Calculated properties

LaPd4Cu (No. 65) was studied in r2SCAN, where its La-5d N(E_F) per eV per La atom equals 0.28, its La-4f N(E_F) per eV per La atom equals 0.032, its Pd-4d N(E_F) per eV per Pd atom equals 0.34 and its Cu-3d N(E_F) per eV per Cu atom equals 0.11.
Within r2SCAN+rVV10, K2UBr6 (No. 162) is found to have a monolayer ionization potential of 6.14 eV, a monolayer electron affinity of 5.04 eV, a net magnetisation M of the isolated layer of 2 μB per formula unit, a single-layer thickness (outermost atoms, center to center) of 3.21 Å, a layer strain upon isolation from the bulk of 0.5 % and a basal spacing of the crystal of 6.39 Å.
ErPtGe2 (No. 71) was studied in r2SCAN, where its σ_abs/V for a small spherical nanoparticle in water at λ = 400–700 nm equals 12 μm²/μm³ and its σ_abs/V for a small spherical nanoparticle in water at λ = 700–1350 nm equals 6.0 μm²/μm³.
Within r2SCAN, NbV5Ir2 (No. 115) is found to have a main component V_zz of the EFG tensor at Nb of 12.3 ×10²¹ V/m², an asymmetry parameter of the electric field gradient at Nb of 0.00, a modulus of the niobium nuclear quadrupole coupling e²Qq/h of 94.9 MHz and a frequency of the uppermost Nb NQR line of 15.8 MHz.
Within r2SCAN with HSE06 band edges, a H interstitial defect in Sn3O4 (No. 135) is found to have a PL band width W(300 K) for hole capture by the -1 state of 0.46 eV.
O diffusion via vacancies in Pb4ZrTi3O12 (No. 107) (ion charge: -2, path: the easiest) was studied in r2SCAN on a learned potential's paths, where its E_m equals 0.66 eV.
Within r2SCAN, ordered Cd0.25Hg0.75Se (No. 160) is found to have a volume per atom of 29.5 A^3/atom.
Within r2SCAN, Pt2HfSi (No. 63) is found to have an optical dielectric constant (real part, 633 nm) of 17 and a dielectric loss factor ε″ at 633 nm wavelength of 17.
Within r2SCAN, brannerite PuTi2O6 is found to have an energy above hull (E_hull) of 0.0 meV per atom, a cohesive energy of 6.71 eV atom⁻¹, a crystallographic density D_x of 6.52 g/cm³ and a ΔE_f with SOC of -3.422 eV atom⁻¹.
Within SevenNet-0 (machine-learned potential), SrBa2As2 (No. 164) is found to have a lowest optical-branch frequency at the BZ center (negative for an imaginary mode) of 50.96 cm⁻¹.
Within r2SCAN+U, CaLa3Fe4O12 (No. 6) is found to have a d ln M/d ln V of 0.15 and a bulk modulus under hydrostatic loading of 173 GPa.
Nb2ReOs (No. 225) was studied in r2SCAN, where its formation energy per atom equals -0.29 eV atom⁻¹.
O vacancy in NaPr(SeO4)2 (P-1) (site 2i at 0.44 0.41 0.18, in equilibrium with the phases into which the crystal would decompose) was studied in r2SCAN with HSE06 band edges (remark: further charges may be stable), where its defect formation energy at mid-gap equals 0.55 eV.
Sb on Ge's site in GeS2 (P42/nmc) was studied in r2SCAN+rVV10 with HSE06 band edges, where its (0/1+) donor level above the valence band equals 1.12 eV, its (0/1+) donor level below the conduction band equals 1.14 eV, its (1−/0) acceptor level above the valence band equals 1.36 eV and its (1−/0) acceptor level below the conduction band equals 0.91 eV.
SrY (No. 129) was studied in r2SCAN, where its cohesive energy equals 2.83 eV atom⁻¹ and its crystallographic density D_x equals 3.37 g/cm³.
Al2GeO5 (No. 63) (species: H2O) was studied in r2SCAN, where its exothermicity of the H2O uptake reaction equals 0.85 eV per molecule and its H2O mass uptake (step 1) equals 8.7 %.
Within r2SCAN+rVV10, Ba8Bi4O3 (No. 139) is found to have an imaginary dielectric function ε_2 (interband only) at 3 eV of 4.8 and an imaginary dielectric function ε_2 (interband only) at 5 eV of 5.7.
Within r2SCAN+rVV10, Na2YSbSe4 (No. 10) is found to have a splitting of the top two valence bands of 1.23 eV.
Within B3LYP, corundum-type Mg4Nb2O9 is found to have a calculated bandgap energy of 5.61 eV.
Within HSE06 with spin–orbit coupling, the magnesium telluride/HgxMg1−xTe (x = 0.25) heterojunction, coherently strained to (001)-oriented CdTe is found to have a conduction band lineup (Hg0.25Mg0.75Te measured from MgTe) of -0.797 eV, a valence band lineup (MgTe measured from Hg0.25Mg0.75Te) of -0.339 eV, a calculated band gap E_g of MgTe of 2.93 eV and a calculated band gap E_g of Hg0.25Mg0.75Te of 1.80 eV.
Within optB88-vdW, CdMg7S6Se2 (P3m1) is found to have an electron effective mass m* of 0.29 mₑ.
Within Boltzmann equation in PET-MAD, on a structure that the potential relaxed and DFT didn't, Cu2ZnSiTe2S2 (No. 5) (temperature: 300) is found to have an orientationally averaged κ_ph at T = 300 K from the BTE with MLIP force constants of 5.47 W/(m·K), a lattice thermal conductivity along the most conductive direction at 300 K from the Boltzmann transport equation with a machine-learned potential of 5.80 W/(m·K), a Boltzmann-transport lattice thermal conductivity κ_l along the poorest-conducting direction at 300 K from a machine-learned force field of 5.23 W/(m·K), a max-to-min anisotropy ratio of the phonon thermal conductivity at 300 K from BTE calculations with a machine-learned force field of 1.11, an average lattice thermal conductivity without isotope scattering at 300 K from the Boltzmann transport equation with a machine-learned interatomic potential of 5.57 W/(m·K) and a mean relative phonon linewidth at 300 K (BTE, machine-learning potential) of 2.21 %.
Co2Ni2IrAl5 (No. 10) was studied in PBEsol, where its average DOS within approximately ±0.2 eV of the Fermi level equals 0.499 states/eV per atom, its degree of spin polarisation around E_F equals 8.74 % and its max. atomic spin moment m_s equals 0.290 Bohr magnetons.
Ir3Si (I4/mcm) was studied in r2SCAN, where its SC transition temperature (mu star = 0.10) equals 2.2 K and its SC transition temperature (mu star = 0.16) equals 0.68 K.
Ba2NiIrIn4 (No. 38) was studied in r2SCAN, where its reflectance at 450 nm equals 48 %, its reflectance at 550 nm equals 45 %, its reflectance at 633 nm equals 53 % and its reflectance at 650 nm equals 54 %.
Within r2SCAN, PdPt (No. 141) is found to have an asymmetry parameter of the electric field gradient at Pd of 0.00.
Within r2SCAN, Mg2Hf2HgB7 (No. 164) is found to have a calculated bandgap energy of 0.00 eV.
Within r2SCAN, SrCaAu6 (Pm-3) is found to have an unscreened Drude ħω_p of 5.47 eV, a ħω of the lowest plasmon of 10.24 eV, a localized surface plasmon resonance quality factor −ε_1/ε_2 at 633 nm of 0.05, a solar absorptivity of the opaque material of 43 %, a daylight transmittance of a 10 nm film of 39 % and an interband ε_2 averaged over 800–2500 nm of 19.
V10Mo (C2/m) was studied in r2SCAN, where its d ln M/d ln V equals 11.2.
Y3Cu4As4O2 (No. 139) was studied in r2SCAN, where its unscreened Drude ħω_p equals 3.09 eV, its lowest unscreened intraband plasma energy over electric-field directions equals 0.73 eV, its ħω of the lowest plasmon equals 15.25 eV, its solar absorptivity of the opaque material equals 55 %, its daylight transmittance of a 10 nm film equals 28 % and its width of the hyperbolic region equals 0.24 eV.
Within HSE06, Rb2LuScS4 (P-3m1) is found to have a calculated direct gap E_g^dir of 3.74 eV and a calculated band gap in the presence of spin-orbit coupling of 2.92 eV.
Within HSE06, glassy Si0.39Y0.38La0.23O1.275N0.28 (remark: a learned potential made the glass) is found to have a calculated band gap including tail states of 4.253 eV.